A europium dopant on a zirconium site in O24Ti7Zr5 (Pc) (site at 0.78 0.25 0.72, multiplicity 2, Wyckoff letter a) was studied in r2SCAN with HSE06 band edges (remark: further charges may be stable), where its (-1/-2) defect level above the top of the valence band equals 3.62 eV and its (-1/-2) defect level below the bottom of the conduction band equals 1.22 eV.
Interstitial H in As2SeS2 (P21/c) was studied in HSE06, where its (+1/-1) defect level above the top of the valence band equals 1.39 eV and its (+1/-1) defect level below the bottom of the conduction band equals 0.40 eV.
A vacancy–hydrogen defect pair (V_Al–H_i) in θ-Al2O3 (C2/m) was studied in r2SCAN (remark: v_Al–H_i(-4) may not be converged), where its (-2/-4) defect level above the top of the valence band equals 5.42 eV.
K on Ba's site in Ba4Nb2O9 (P63/m) (site 4f at 1/3 2/3 0.14) was studied in HSE06, where its (+1/-1) defect level above the top of the valence band equals 1.10 eV and its (+1/-1) defect level below the bottom of the conduction band equals 4.05 eV.
Within r2SCAN with HSE06 band edges, a rhodium-on-mercury antisite defect in HgRh2Se4 (Fd-3m) is found to have a (+2/+1) defect level above the top of the valence band of 0.20 eV, a (+2/+1) defect level below the bottom of the conduction band of 0.75 eV, a (+1/0) defect level above the top of the valence band of 0.47 eV, a (+1/0) defect level below the bottom of the conduction band of 0.48 eV, a (0/-1) defect level above the top of the valence band of 0.75 eV and a (0/-1) defect level below the bottom of the conduction band of 0.20 eV.
Within r2SCAN with HSE06 band edges, an oxygen dopant on an arsenic site in As4Mg (P4_12_12) (8b site (0.02, 0.9, 0.13)) is found to have a (+1/0) defect level above the top of the valence band of 0.26 eV, a (+1/0) defect level below the bottom of the conduction band of 1.22 eV, a (0/-1) defect level above the top of the valence band of 0.71 eV and a (0/-1) defect level below the bottom of the conduction band of 0.76 eV.
Within HSE06, an antimony dopant on an aluminum site in a-Al2MgO4 (average over sites) (remark: this method failed its lab check; a learned potential made the glass; often metastable) is found to have a (0/-1) defect level above the top of the valence band of 4.89 eV and a (0/-1) defect level below the bottom of the conduction band of 0.29 eV.
Within HSE06, interstitial Fe in Si2(CN2)N2 (Aea2) is found to have a (-1/-2) defect level above the top of the valence band of 4.61 eV, a (-1/-2) defect level below the bottom of the conduction band of 1.18 eV, a (-2/-3) defect level above the top of the valence band of 5.64 eV and a (-2/-3) defect level below the bottom of the conduction band of 0.15 eV.
A europium dopant on a zinc site in sphalerite (SZn) was studied in HSE06, where its (+1/0) defect level above the top of the valence band equals 0.94 eV and its (+1/0) defect level below the bottom of the conduction band equals 2.43 eV.
An aluminum monovacancy in AgAl2CuTe4 (I-42m) was studied in r2SCAN+rVV10 with HSE06 band edges (remark: further charges may be stable), where its (-2/-3) defect level above the top of the valence band equals 1.18 eV and its (-2/-3) defect level below the bottom of the conduction band equals 0.32 eV.
Within HSE06, an arsenic dopant on a sulfur site in AuKS5 (Ibam) (on the crystallographic 16k site with (x, y, z) = (0.21, 0.18, 0.11)) is found to have a (+1/0) defect level above the top of the valence band of 0.66 eV, a (+1/0) defect level below the bottom of the conduction band of 1.96 eV, a (0/-1) defect level above the top of the valence band of 1.72 eV and a (0/-1) defect level below the bottom of the conduction band of 0.90 eV.
Within HSE06, a silicon dopant on a gallium site in AlGa2N3 (Imm2) is found to have a (+1/0) defect level above the top of the valence band of 3.73 eV and a (+1/0) defect level below the bottom of the conduction band of 0.04 eV.
A samarium dopant on a lead site in Li8O6Pb (R-3) was studied in HSE06 (remark: further charges may be stable; 4f levels left out), where its (+1/0) defect level above the top of the valence band equals 0.55 eV, its (+1/0) defect level below the bottom of the conduction band equals 3.53 eV, its (0/-1) defect level above the top of the valence band equals 0.79 eV and its (0/-1) defect level below the bottom of the conduction band equals 3.30 eV.
Si on Sb's site in Li3Zn2SbO6 (C2/m) was studied in r2SCAN with HSE06 band edges (remark: further charges may be stable), where its (0/-1) defect level above the top of the valence band equals 1.44 eV and its (0/-1) defect level below the bottom of the conduction band equals 3.10 eV.
Ag vacancy in Ag3TaS4 (P-43m) was studied in r2SCAN+rVV10 with HSE06 band edges, where its (0/-1) defect level above the top of the valence band equals 0.30 eV and its (0/-1) defect level below the bottom of the conduction band equals 2.48 eV.
Within r2SCAN with HSE06 band edges, an oxygen self-interstitial in benitoite-type KMgO9P3 (remark: further charges may be stable) is found to have a (-1/-2) defect level above the top of the valence band of 3.77 eV and a (-1/-2) defect level below the bottom of the conduction band of 3.24 eV.
Within HSE06, Zr vacancy in Pb2ZrTiO6 (R3m) is found to have a (+1/0) defect level above the top of the valence band of 0.79 eV, a (+1/0) defect level below the bottom of the conduction band of 3.11 eV, a (0/-4) defect level above the top of the valence band of 0.94 eV and a (0/-4) defect level below the bottom of the conduction band of 2.96 eV.
A niobium dopant on a tin site in 4H-S2Sn (P6_3mc) was studied in r2SCAN+rVV10 with HSE06 band edges, where its (+1/0) defect level above the top of the valence band equals 1.22 eV, its (+1/0) defect level below the bottom of the conduction band equals 0.93 eV, its (0/-1) defect level above the top of the valence band equals 2.06 eV and its (0/-1) defect level below the bottom of the conduction band equals 0.09 eV.
Within HSE06, an indium dopant on a tin site in half-Heusler AuScSn is found to have a (0/-1) defect level above the top of the valence band of 0.03 eV and a (0/-1) defect level below the bottom of the conduction band of 0.28 eV.
Within r2SCAN+rVV10 with HSE06 band edges, a magnesium dopant on an aluminum site in AlCuHg2Se4 (I-4) is found to have a (0/-1) defect level above the top of the valence band of 0.02 eV and a (0/-1) defect level below the bottom of the conduction band of 0.85 eV.
Si on Al's site in InAl2P3 (Cc) (site 4a at 0.0 0.42 1) was studied in HSE06, where its (+1/0) defect level above the top of the valence band equals 2.28 eV and its (+1/0) defect level below the bottom of the conduction band equals 0.04 eV.
Within DD-RSH-CAM, an arsenic self-interstitial in As2Mg3 (Ia-3) (remark: further charges may be stable) is found to have a (+3/+2) defect level above the top of the valence band of 0.61 eV, a (+3/+2) defect level below the bottom of the conduction band of 1.71 eV, a (+2/+1) defect level above the top of the valence band of 0.65 eV, a (+2/+1) defect level below the bottom of the conduction band of 1.67 eV, a (+1/0) defect level above the top of the valence band of 0.82 eV and a (+1/0) defect level below the bottom of the conduction band of 1.50 eV.
Within r2SCAN with HSE06 band edges, F on O's site in SrLaGaO4 (I4mm) (site 2a at 0 0 0.81) (remark: further charges may be stable) is found to have a (+1/0) defect level above the top of the valence band of 4.77 eV and a (+1/0) defect level below the bottom of the conduction band of 0.01 eV.
A lanthanum dopant on a strontium site in GaO6Sr2Ta (I4/m) was studied in r2SCAN with HSE06 band edges (remark: further charges may be stable), where its (+1/0) defect level above the top of the valence band equals 4.87 eV and its (+1/0) defect level below the bottom of the conduction band equals 0.79 eV.